Simulation summary

francium silver antimonide Fr₅AgSb₂ in R-3m, #166 / r2SCAN+rVV10 / cell volume (hexagonal axes, 24 atoms) 1128 Å³
Na₂LiBO₃ in C2, #5 / DFT (r2SCAN) / cell volume 296.8 Å³ / number of atoms in the cell 28